Q: What does r²SCAN give for VRh4Zn3 in Pmmm?
A: The magnon bandwidth is 233 meV.

Q: What does r²SCAN give for CaYCo4Ge4 in P4/mmm (remark: The state that began with all its spins parallel has lost its moments, and lies 10 meV per spin above this order in r2SCAN, which is far less than parallel spins do in the model. So its spins don't follow the model, and none of these values can be relied on)?
A: The magnon bandwidth is 286 meV.